Calculated properties

With PET-MAD-S 1.6 (machine-learned potential), we obtain for AsCo$_{4}$P$_{3}$Te$_{4}$ (Cm, no. 8) (remark: without LO-TO splitting) a highest optical phonon frequency at Γ of 344 cm^-1.
With MACE-MPA-0 (machine-learned potential), we obtain for A15 PtTa$_{3}$ (remark: without LO-TO splitting) a highest optical phonon frequency at Γ of 146 cm^-1.
Calculations on FMnO (P4$_{1}$2$_{1}$2, no. 92) with r2SCAN+U (remark: without LO-TO splitting) yield a highest optical phonon frequency at Γ of 630 cm^-1.
With DFT (PBEsol), we obtain for CuIn2SbSe2 (I-4m2) (on the lattice of CuIn2AsSe2) (remark: without LO-TO splitting) a highest optical phonon frequency at Γ of 220 cm^-1.